DFT results

Ag3AuO2 (R-3m, No. 166) | MS1 | volume per atom 17.9 Å^3/atom